Calculated properties

Q: What does r2SCAN give for ErMgF5 (erbium magnesium fluoride) [P21/m]?
A: The unit cell volume is 203.3 Å³ and the number of atoms in the cell is 14.